compound; symmetry; theory; remark; result
ThZnP2; P3m1; r2SCAN; -; net moment 0.00 μB/formula unit
Fe7Pb; I4/mmm; PBEsol; another spin order may be lower; total magnetic moment per formula unit 16.24 μB
ZnAl4As4Se; R3m; r2SCAN; -; net magnetic moment 0.00 μB/formula unit
Yb3Au2Te4; F-43m; r2SCAN+rVV10; -; total magnetic moment per formula unit 0.00 μB
perovskite cerium tantalum nitride; Pnma; PBE; -; net magnetic moment 0.00 μB/formula unit
MoFe2Ru3; R-3m; r2SCAN; -; magnetic moment per formula unit 2.75 μB
Cd3GaSb3; P212121; r2SCAN+rVV10; -; net magnetic moment 0.00 μB per formula unit
Sc3ZrP4; Pm-3m; r2SCAN+rVV10; -; magnetic moment 0.00 μB/formula unit
Al6CON4; P21; r2SCAN; -; net moment 0.00 μB/formula unit
Be15SiB2C6; Pmmn; r2SCAN; -; total magnetic moment 0.00 μB per formula unit
Ni4Al4O4(AsO3)(AsO4)3; P1; r2SCAN+U; -; total magnetic moment per formula unit 0.00 μB
Mg2Hf3Ta2O13; C2/m; PBE; -; M_tot 0.00 μB per formula unit
Mg2MnI4Br2; C2/m; r2SCAN+rVV10; another spin order may be lower; total spin moment per formula unit 5.00 μB
Gd2CoGa8; P4/mmm; r2SCAN; -; magnetic moment per formula unit 0.00 μB
Li3ScHfO5; Cm; r2SCAN; -; total magnetic moment per formula unit 0.00 μB
CaHgNi4; F-43m; OFR2; -; total magnetic moment per formula unit 0.30 μB